Simulation summary

When monoclinic CaAl2O4 in No. 11 is calculated with r²SCAN, the average static dielectric constant is 9.8, the mean polar optical phonon energy is 87 meV and the average phonon energy ⟨ħω⟩ is 55 meV. We ran HSE06 + SOC on holes in hexagonal KAs4O6Cl in No. 191 and found that its maximum PF/τ at 300 K is 25 ×10¹⁰ W/(m K² s), its maximum PF/τ at 600 K is 39 ×10¹⁰ W/(m K² s) and its maximum PF/τ at 900 K is 43 ×10¹⁰ W/(m K² s). We ran r²SCAN+rVV10 on amorphous 57Ta2O5-43Al2O3 (mol%) (remark: a learned potential made the glass; this method failed its lab check; its conductivities tend to be low) and found that its thermal conductivity (Allen-Feldman, 600 K) is 0.907 W m-1 K-1. When orthorhombic PbVO2(SeO3)F in No. 61 is calculated with r²SCAN, the effective mass of holes in the b direction is 3.5 m₀, the m_h* along c is 4.0 m₀ and the hole mass along the a-axis is 5.1 m₀. When tetragonal FeCoRhPt in No. 119 is calculated with r²SCAN, the logarithmic derivative of the magnetic moment with respect to volume is 0.47 and the K is 206 GPa. When Li2Sc2PaSe6 in C2/m is calculated with r²SCAN, the closest Sc–Se contact distance is 2.72 Å, the closest Li–Se contact distance is 2.75 Å and the closest Pa–Se contact distance is 2.84 Å. We ran r²SCAN on LiAlB2O5 in C2/c and found that its main component V_zz of the EFG tensor at Al is -1.32 ×10²¹ V/m², its Al quadrupolar asymmetry parameter η_Q is 0.94, its size of the Al NMR quadrupolar coupling C_Q is 4.66 MHz and its highest nuclear quadrupole resonance frequency of aluminum is 1.24 MHz. We ran r²SCAN+rVV10 on monoclinic TlBr3 in No. 12 and found that its single-crystal elastic constant C46 is -1.9 GPa. When Al vacancy (V_Al) diffusion in rhombohedral LaAlO3 (-3 charge state) is calculated with r²SCAN (remark: In 80 sites r2SCAN's value is 7.30 eV, so it may not be converged with the cell's size; not checked against measurements), the E_m (shortest jump, 3.79 Å) is 7.56 eV. We ran r²SCAN on orthorhombic Hf2Co in No. 62 and found that its net spin moment is 0.00 Bohr magnetons per atom. When CaTeF6 in C2/m is calculated with r²SCAN, the n(Te 5s) per atom summed over filled states is 1.8, the centroid of the occupied Te 5s PDOS (E_VBM = 0) is -7.62 eV, the n(Te 5p) per atom summed over filled states is 1.3, the centroid of the occupied Te 5p PDOS (E_VBM = 0) is -6.03 eV, the n(F 2p) per atom summed over filled states is 5.7 and the centroid of the occupied F 2p PDOS (E_VBM = 0) is -3.66 eV. We ran r²SCAN+rVV10 on a film of silver orthosilicate (110) (P4_2/n) on magnesium tantalate (101) (P4_2/mnm) and found that its ideal work of separation is 1.11 J/m², its shortest interatomic distance across the interface is 1.96 Å and its potential step due to the interface dipole is -0.12 eV. When Ca5Pd6Si6 in Im-3m is calculated with r²SCAN, the unscreened Drude plasma frequency ħω_p is 3.82 eV, the lowest plasmon energy is 14.07 eV, the solar absorptance α_s (opaque) is 52 %, the luminous transmittance of a 10 nm thick film is 32 % and the average interband ε₂ between 800 and 2500 nm is 19. When Er on Y's site in Y3ScO6 in R-3 (in the growth that favours it most) is calculated with r²SCAN with HSE06 band edges (remark: further charges may be stable), the formation energy with the Fermi level at midgap is 0.09 eV. When tetragonal FrSH in No. 87 is calculated with HSE, the calculated direct band gap is 4.32 eV, the calculated SOC-corrected band gap is 4.22 eV and the calculated smallest same-k valence-to-conduction gap with SOC is 4.22 eV. When orthorhombic Yb3B5O12 in No. 53 is calculated with r²SCAN, the cell volume per atom is 9.1 Å^3/atom.